Q: What does Kwant, on bands from HSE06 with spin-orbit coupling give for Rb2PbO2 in P-1 (remark: or more)?
A: The zero-bias tunneling resistance is 5 log₁₀ of Ω cm².